Within DFT-r2SCAN, tetragonal SmPd4Ag5 [P4/mmm] is found to have a ρ of 10.75 g/cm³, an energy relative to competing phases of 15 meV/atom and a density of states at the Fermi level of 0.26 per eV per atom.

tetragonal C2HK5N4 [P4/ncc] was studied in r²SCAN+rVV10, where its energy separation between the two highest valence bands equals 0.00 eV.